Simulation summary

r2SCAN+U gives ScAlMoO$_6$ (space group P321, trigonal) a total magnetic moment per formula unit of 0.00 μB.